Calculated properties

[HSE06] GdAlWO6 (Pna21): total spin moment = 0.00 μB/formula unit
[r2SCAN] W7Mo5 (Cmmm): total magnetic moment = 0.00 μB/formula unit
[r2SCAN] NaYMgMoO6 (Pc): magnetic moment = 0.00 μB per formula unit
[rVV10] C10H6Cl2CuI4N2 (No. 2): net magnetic moment = 1.0 μB/formula unit
[r2SCAN] NaTiCl4 (Fmmm): total spin moment = 0.00 μB per formula unit
[r2SCAN] CrVS3 (No. 11): total magnetic moment per formula unit = 0.00 μ_B
[r2SCAN] Ta2Fe3Ga (No. 166): total magnetic moment = 0.00 μB per formula unit
[LDA] TiCrO3 (No. 148) (remark: other calculations of this phase find no net moment): total spin moment = 2.26 μB/formula unit
[TPSS] IrWO4 (No. 109) (remark: doubtful: a missing or small moment may come from starting with too little spin, or none): magnetic moment per formula unit = 0.00 μB
[PBE] Ba2NiCl6 (Fm-3m): net magnetic moment = 0.00 μB per formula unit
[rev-vdW-DF2] YTe3 (No. 63): total magnetic moment = 0.00 μB/formula unit
[rev-vdW-DF2] InMnPCl (No. 160) (remark: another spin order may be lower): magnetic moment per formula unit = 2.74 μB
[PBEsol] MnAu7 (No. 139): net magnetic moment = 0.00 μB per formula unit
[r²SCAN+rVV10] L21 Rh2MnSn: magnetic moment = 5.02 μB per formula unit
[PBEsol] Ba6Ni5O15 (R32): total magnetic moment per formula unit = 2.00 μ_B
[r2SCAN] Ca3Hf2Ge (No. 11) (remark: the magnetic order is undecided): magnetic moment per formula unit = 0.14 μB
[rev-vdW-DF2] HfZr2VS8 (No. 156) (remark: another spin order may be lower): net moment = 1.00 μB/formula unit
[PBEsol+U] U2O2Cl5 (No. 65) (remark: other calculations of this phase find no net moment): total magnetic moment per formula unit = 3.00 μ_B
[optB86b-vdW] K2Mn(SO4)2·2H2O (No. 2) (remark: in its own antiferromagnetic order): net moment = 0.00 μB/formula unit
[r²SCAN+D3(BJ)] TiAu3 (No. 166) (remark: another spin order may be lower): total spin moment per formula unit = 1.98 μB
[r²SCAN+U] AgPu2F8 (No. 2): total spin moment = 9.00 μB per formula unit
[r2SCAN] Eu5Nb4O15 (No. 164) (remark: the magnetic order is undecided): magnetic moment = 6.98 μB per formula unit
[r2SCAN] MnNiSbAs (P3m1): magnetic moment = 0.00 μB per formula unit
[PBEsol] Sc6CoIr3Sn2 (I4mm): magnetic moment = 0.30 μB/formula unit